Calculated properties

We ran r²SCAN+rVV10 on As4 Ge2 Sr3 (space group P2_1/c, No. 14) and found that its electron density of states mass is 1.9 m_e, its effective density of conduction states at 300 K is 6.4e+19 per cm³, its distance to the next conduction band is 0.00 eV, its hole mass is 0.73 m_e, its hole density of states mass is 0.89 m_e and its effective density of valence states at 300 K is 2.1e+19 per cm³.
We ran r²SCAN+U+rVV10 on Br6 Cr1 Rb3 (space group R-3c, No. 167) and found that its electron density of states mass is 5.9 m_e, its effective density of conduction states at 300 K is 3.6e+20 per cm³, its distance to the next conduction band of its spin is 0.00 eV, its distance to the conduction bottom of the other spin is 1.57 eV, its hole mass is 4.0 m_e and its hole density of states mass is 6.5 m_e.
We ran r2SCAN on K2MoO3(SeO3) (space group P21/c) and found that its electron density of states mass is 15 m_e, its effective density of conduction states at 300 K is 1.4e+21 per cm³, its distance to the next conduction band is 0.00 eV, its hole mass is 8.0 m_e, its hole density of states mass is 7.0 m_e and its effective density of valence states at 300 K is 4.6e+20 per cm³.
We ran r2SCAN on Ca2 F9 Hg1 K3 (space group P-3m1, No. 164) and found that its electron density of states mass is 0.98 m_e, its effective density of conduction states at 300 K is 2.4e+19 per cm³, its distance to the next conduction band is 2.68 eV, its hole mass is 13 m_e, its hole density of states mass is 23 m_e and its effective density of valence states at 300 K is 2.8e+21 per cm³.
We ran r2SCAN on Cs2RbIn9 (space group I-4m2) and found that its electron density of states mass is 0.32 m_e, its effective density of conduction states at 300 K is 4.6e+18 per cm³, its distance to the next conduction band is 0.39 eV, its hole mass is 0.21 m_e, its hole density of states mass is 1.5 m_e and its effective density of valence states at 300 K is 4.4e+19 per cm³.
We ran r2SCAN on F5 Pd1 Zn1 (space group C2/c, No. 15) and found that its electron density of states mass is 3.0 m_e, its effective density of conduction states at 300 K is 1.3e+20 per cm³, its distance to the next conduction band of its spin is 0.05 eV, its hole mass is 0.88 m_e, its hole density of states mass is 6.1 m_e and its effective density of valence states at 300 K is 3.8e+20 per cm³.
We ran r²SCAN+U on Sr2NiMoO6 (strontium nickel molybdate) (space group I4/m, No. 87) and found that its electron density of states mass is 5.9 m_e, its effective density of conduction states at 300 K is 3.6e+20 per cm³, its distance to the next conduction band of its spin is 0.04 eV, its hole mass is 2.8 m_e, its hole density of states mass is 5.8 m_e and its effective density of valence states at 300 K is 3.5e+20 per cm³.
We ran r²SCAN+rVV10 on Br6 Rb1 Sn1 Tb1 (space group P312, No. 149) and found that its electron density of states mass is 2.2 m_e, its effective density of conduction states at 300 K is 8.4e+19 per cm³, its distance to the next conduction band is 0.16 eV, its hole mass is 4.9 m_e, its hole density of states mass is 5.5 m_e and its effective density of valence states at 300 K is 3.3e+20 per cm³.
We ran r²SCAN+rVV10 on C12H9ClN2O (space group P-1, No. 2) and found that its electron density of states mass is 3.2 m_e, its effective density of conduction states at 300 K is 1.4e+20 per cm³, its distance to the next conduction band is 0.16 eV, its hole mass is 4.8 m_e, its hole density of states mass is 7.5 m_e and its effective density of valence states at 300 K is 5.1e+20 per cm³.
When La6 S14 Ti3 (space group P3, No. 143) is calculated with r2SCAN, the electron density of states mass is 9.8 m_e, the effective density of conduction states at 300 K is 7.7e+20 per cm³, the distance to the next conduction band of its spin is 0.00 eV, the hole mass is 42 m_e, the hole density of states mass is 13 m_e and the effective density of valence states at 300 K is 1.1e+21 per cm³.
When Br1 Cl3 Ge2 (space group C2/m, No. 12) is calculated with r²SCAN+rVV10, the electron density of states mass is 0.67 m_e, the effective density of conduction states at 300 K is 1.4e+19 per cm³, the distance to the next conduction band is 0.39 eV, the hole mass is 2.2 m_e, the hole density of states mass is 2.9 m_e and the effective density of valence states at 300 K is 1.3e+20 per cm³.
When Fe2 O8 Os1 Sc1 (space group Cmmm, No. 65) is calculated with r²SCAN+U, the electron density of states mass is 1.2 m_e, the effective density of conduction states at 300 K is 3.3e+19 per cm³, the distance to the next conduction band of its spin is 0.24 eV, the hole mass is 2.1 m_e, the hole density of states mass is 3.0 m_e and the effective density of valence states at 300 K is 1.3e+20 per cm³.
When K2 S2 Se1 Si1 (space group C2/m, No. 12) is calculated with r²SCAN+rVV10, the electron density of states mass is 1.0 m_e, the effective density of conduction states at 300 K is 2.6e+19 per cm³, the distance to the next conduction band is 0.89 eV, the hole mass is 2.2 m_e, the hole density of states mass is 2.6 m_e and the effective density of valence states at 300 K is 1.1e+20 per cm³.
When Na3 O6 Sc1 Y2 (space group C2/m, No. 12) is calculated with r2SCAN, the electron density of states mass is 1.7 m_e, the effective density of conduction states at 300 K is 5.7e+19 per cm³, the distance to the next conduction band is 0.47 eV, the hole mass is 3.0 m_e, the hole density of states mass is 9.0 m_e and the effective density of valence states at 300 K is 6.7e+20 per cm³.
We ran r2SCAN on Al1 Ca1 Na1 O7 Si2 (space group P2_1, No. 4) and found that its electron density of states mass is 0.48 m_e, its effective density of conduction states at 300 K is 8.2e+18 per cm³, its distance to the next conduction band is 1.74 eV, its hole mass is 5.6 m_e, its hole density of states mass is 5.6 m_e and its effective density of valence states at 300 K is 3.3e+20 per cm³.
We ran r²SCAN+U on melilite-type Eu2MnSi2O7 and found that its electron density of states mass is 0.37 m_e, its effective density of conduction states at 300 K is 5.7e+18 per cm³, its distance to the next conduction band of its spin is 1.43 eV, its distance to the conduction bottom of the other spin is 0.06 eV, its distance to the next valence band of its spin is 0.00 eV and its distance to the valence top of the other spin is 2.93 eV.
We ran r²SCAN+rVV10 on C5H3NO5 (space group C2/c) and found that its electron density of states mass is 11 m_e, its effective density of conduction states at 300 K is 8.7e+20 per cm³, its distance to the next conduction band is 0.00 eV, its hole mass is 2.6 m_e, its hole density of states mass is 4.5 m_e and its effective density of valence states at 300 K is 2.4e+20 per cm³.
We ran r2SCAN on P4 Rb2 Zn5 (space group Cmcm, No. 63) and found that its electron density of states mass is 0.36 m_e, its effective density of conduction states at 300 K is 5.4e+18 per cm³, its distance to the next conduction band is 0.22 eV, its hole mass is 0.58 m_e, its hole density of states mass is 1.5 m_e and its effective density of valence states at 300 K is 4.7e+19 per cm³.
When Ag2CuFeO4 (space group P2/m) is calculated with r²SCAN+U, the electron density of states mass is 2.5 m_e, the effective density of conduction states at 300 K is 9.9e+19 per cm³, the distance to the next conduction band of its spin is 0.08 eV, the hole mass is 2.0 m_e, the hole density of states mass is 3.9 m_e and the effective density of valence states at 300 K is 1.9e+20 per cm³.
When Ag2 F9 Mg1 Rb3 (space group P-3m1, No. 164) is calculated with r2SCAN, the electron density of states mass is 2.4 m_e, the effective density of conduction states at 300 K is 9.3e+19 per cm³, the distance to the next conduction band of its spin is 0.00 eV, the hole mass is 1.9 m_e, the hole density of states mass is 2.5 m_e and the effective density of valence states at 300 K is 9.6e+19 per cm³.
We ran r2SCAN on K2TbTmO4 (space group P2/m) and found that its electron density of states mass is 0.83 m_e, its effective density of conduction states at 300 K is 1.9e+19 per cm³ and its distance to the next conduction band is 0.08 eV.
When Bi2 Mn1 Na1 O6 (space group R3, No. 146) is calculated with r²SCAN+U, the electron density of states mass is 7.7 m_e, the effective density of conduction states at 300 K is 5.4e+20 per cm³, the distance to the next conduction band of its spin is 1.23 eV, the distance to the conduction bottom of the other spin is 1.97 eV, the hole mass is 4.5 m_e and the hole density of states mass is 7.8 m_e.
When Cu1 Ga2 Li1 S4 (space group I-4, No. 82) is calculated with r2SCAN, the electron density of states mass is 0.26 m_e, the effective density of conduction states at 300 K is 3.3e+18 per cm³, the distance to the next conduction band is 0.68 eV, the hole mass is 1.6 m_e, the hole density of states mass is 2.1 m_e and the effective density of valence states at 300 K is 7.6e+19 per cm³.
We ran r2SCAN on Cs2RbZrOF5 (space group I4mm) and found that its electron density of states mass is 0.50 m_e, its effective density of conduction states at 300 K is 8.9e+18 per cm³, its distance to the next conduction band is 0.13 eV, its hole mass is 3.4 m_e, its hole density of states mass is 18 m_e and its effective density of valence states at 300 K is 1.9e+21 per cm³.